Computed values

Compound & Space group & Functional & Result \\
\hline
NaTlMoBr$_{6}$ & No. 163 & r²SCAN+U+rVV10 & cell volume V (18 atoms) 543.8 Å³ \\
Pd$_{2}$CuGa & No. 139 & PBEsol & cell volume V (Z = 2) 107.8 Å³ \\
wurtzite InP & P63mc & CHGNet 0.3.0 (machine-learned potential) & cell volume V 105.7 Å³; number of formula units Z 2 \\
In$_{2}$ScLaO$_{6}$ & No. 187 & PBE & cell volume V (Z = 1) 153.1 Å³ \\